Computed values

PET-OMat-S (machine-learned potential) run on Tl₂Pb₂CuO₆ (I4/mmm) finished: unit cell volume = 339.1 Å³, number of atoms in the cell = 22
DFT (r2SCAN) run on PbRhTe (P2₁/c) finished: unit cell volume (Z = 4) = 286.2 Å³
DFT (PBE) run on Ta₃WSi₈ (Immm) finished: unit cell volume (Z = 2) = 347.2 Å³, volume per atom = 14.47 Å³
DFT (PBE) run on InAg₃O₂ (Pmma) finished: unit cell volume = 240.0 Å³, number of formula units Z = 2
DFT (r2SCAN) run on Mg₂Sn₂Se₃Te (Cm) finished: unit cell volume = 413.3 Å³, number of formula units Z = 2, volume per atom = 25.83 Å³
DFT (r2SCAN) run on PdIn (P6/mmm) finished: unit cell volume (Z = 3) = 121.9 Å³, volume per atom = 20.31 Å³
DFT (r2SCAN) run on La₂Hf₃ (Cmcm) finished: unit cell volume (Z = 4) = 576.8 Å³, volume per atom = 28.84 Å³
vdW-DF-cx run on SrSnS₃ (C2/m) finished: unit cell volume = 480.4 Å³, number of formula units Z = 4
DFT (PBEsol) run on BaYMn₂O₆ (P4/mmm) finished: unit cell volume = 112.1 Å³, number of atoms in the cell = 10
DFT (r2SCAN) run on ZnAl₃ZrN₅ (R3m) finished: unit cell volume (hexagonal axes, Z = 3) = 335.1 Å³
DFT (r2SCAN) run on SrMnGe (Amm2) finished: unit cell volume = 442.4 Å³, number of atoms in the cell = 18
DFT (r2SCAN) run on TlPb₃PrTe₅ (R3m) finished: unit cell volume (hexagonal axes, Z = 3) = 1097 Å³
DFT (PBEsol) run on MgCd₃Pt₆Si₂ (R3m) finished: unit cell volume (hexagonal axes) = 585.0 Å³, number of formula units Z = 3
rev-vdW-DF2 run on Zn₂Si₂S₃Te₃ (C2/m) finished: unit cell volume = 438.3 Å³, number of formula units Z = 2, volume per atom = 21.92 Å³
DFT (PBEsol) run on Mg₂Zn₃STe₄ (R3m) finished: unit cell volume (hexagonal axes) = 834.3 Å³, number of formula units Z = 3, volume per atom = 27.81 Å³
DFT (PBE) run on BaCu2Se2 (I4/mmm) finished: unit cell volume (10 atoms) = 220.7 Å³
r2SCAN+rVV10 run on Ac₂BiO₂ (Cmce) finished: unit cell volume = 1033 Å³, number of atoms in the cell = 40
PET-OMAD-S (machine-learned potential) run on TaW₃C₂N₂ (P3m1) finished: unit cell volume = 83.01 Å³, number of formula units Z = 1
r2SCAN+U run on Rb₃K₂Fe₂F₉ (C2/c) finished: unit cell volume (64 atoms) = 1108 Å³
r2SCAN+SOC run on BaCdZn2 (R3m) finished: unit cell volume (hexagonal axes) = 322.4 Å³, number of formula units Z = 3
DFT (PBEsol) run on TaMnFe4 (P-6m2) finished: unit cell volume (Z = 2) = 145.4 Å³, volume per atom = 12.11 Å³
DFT (PBEsol) run on VSbO₄ (Pmn2₁) finished: unit cell volume = 201.0 Å³, number of formula units Z = 2
GAM run on AgIn₆Sn (P4/mmm) finished: unit cell volume = 208.9 Å³, number of atoms in the cell = 8, volume per atom = 26.11 Å³
DFT (PBEsol) run on CdRhNiTl (F-43m) finished: unit cell volume = 254.4 Å³, number of formula units Z = 4, volume per atom = 15.90 Å³